amorphous As42Se35Te23 was studied in r²SCAN+rVV10 (remark: a learned potential made the glass), where its ⟨Z*⟩ of As equals 1.31 e, its ⟨Z*⟩ of Se equals -1.30 e and its ⟨Z*⟩ of Te equals -0.44 e.
a-Hf0.47Si0.31Zr0.13Mg0.09O1.91 was studied in r²SCAN+rVV10 (remark: a learned potential made the glass), where its ⟨Z*⟩ of Hf equals 4.77 e, its ⟨Z*⟩ of Mg equals 2.19 e, its ⟨Z*⟩ of O equals -2.19 e, its ⟨Z*⟩ of Si equals 3.56 e and its ⟨Z*⟩ of Zr equals 4.87 e.
a-Sn0.66Ga0.34O1.83 was studied in r²SCAN+rVV10 (remark: a learned potential made the glass), where its ⟨Z*⟩ of Ga equals 3.09 e, its ⟨Z*⟩ of O equals -2.04 e and its ⟨Z*⟩ of Sn equals 4.07 e.
a-SiLaOxNy (Si:La = 66:34, O:N = 74:26) was studied in r²SCAN+rVV10 (remark: a learned potential made the glass), where its ⟨Z*⟩ of La equals 4.01 e, its ⟨Z*⟩ of N equals -2.38 e, its ⟨Z*⟩ of O equals -2.05 e and its ⟨Z*⟩ of Si equals 3.18 e.
Within r²SCAN+rVV10, a-Al0.4286O0.4286N0.1429 (remark: a learned potential made the glass) is found to have a ⟨Z*⟩ of Al of 2.70 e, a ⟨Z*⟩ of N of -2.23 e and a ⟨Z*⟩ of O of -1.96 e.
a-Si0.58B0.32P0.1O1.89 was studied in r²SCAN+rVV10 (remark: a learned potential made the glass; the cells have voids), where its ⟨Z*⟩ of B equals 2.26 e, its ⟨Z*⟩ of O equals -1.56 e, its ⟨Z*⟩ of P equals 3.32 e and its ⟨Z*⟩ of Si equals 3.26 e.
a-Al0.85Y0.15O1.5 was studied in r²SCAN+rVV10 (remark: a learned potential made the glass), where its ⟨Z*⟩ of Al equals 2.75 e, its ⟨Z*⟩ of O equals -1.92 e and its ⟨Z*⟩ of Y equals 3.62 e.
a-La0.83Zr0.17O1.585 was studied in r²SCAN+rVV10 (remark: a learned potential made the glass), where its ⟨Z*⟩ of La equals 4.10 e, its ⟨Z*⟩ of O equals -2.67 e and its ⟨Z*⟩ of Zr equals 4.83 e.